{"formula": "AgAl5O8", "sg": "F-43m", "xc": "r2SCAN+rVV10", "total spin moment per formula unit [μB]": 0.00}